Task: estimate the the study of a defect (r2SCAN, along one configuration coordinate) result for N on O's site in RbGaO2 (Pbca).
Answer: HR factor of the defect 16.4